First-principles data

compound	space group	system	method	bulk modulus B$_0$ [GPa]
Cu$_2$Hf$_2$GeSiAs$_2$	P$\bar{4}$m2	-	r²SCAN	133
IrTaSi	Pnma	-	r²SCAN	279
SnBi$_{12}$O$_{20}$	I23	-	r²SCAN	60
Pt6AgAu	P4/mmm	1 + 1 superlattice	MACE-MPA-0 (machine-learned potential)	197
AlTmGe	Cmcm	-	r²SCAN	92
Ti$_5$C$_2$N$_3$	Immm	-	GGA-PBEsol	288
IrMn$_2$Ti$_3$	P4/mmm	-	r²SCAN	174
Zr$_2$ScAs	Cmcm	-	r²SCAN	99
Nb$_{12}$CsC$_8$Se$_8$	P$\bar{3}$m1	-	r²SCAN	59
IrScS$_3$	R$\bar{3}$	-	r²SCAN	117
AgO	I41/a	-	r²SCAN	82
La2Al7	C2/m	-	r²SCAN	71
PbSnGe$_2$Si$_2$	P$\bar{1}$	-	MACE-MPA-0 (machine-learned potential)	49
Sc$_4$PAsBi$_2$	P2/m	-	MACE-MPA-0 (machine-learned potential)	76
Sc$_3$TeS	P2$_1$/m	-	r²SCAN	78
PbPd$_2$Mg	Fm$\bar{3}$m	-	r²SCAN	102
AlInPSb	P3m1	-	GGA-PBEsol	59
C$_{14}$H$_{20}$N$_6$NiS$_4$	P$\bar{1}$	-	r2SCAN+rVV10	13
cobalt(II) chromate	Pnma	-	r2SCAN+U	36
Co$_2$Ir$_2$Ru	R$\bar{3}$m	-	GGA-PBEsol	301
V$_3$Sb$_2$S$_6$	P6$_3$/mcm	-	r²SCAN	54
Nb4Ga4BiSb3	I4mm	-	PET-OMat-S (machine-learned potential)	110
Sn$_8$NiY$_4$	Pmm2	-	r²SCAN	67
Nb$_7$LaO$_{12}$	P2$_1$/c	-	r²SCAN	181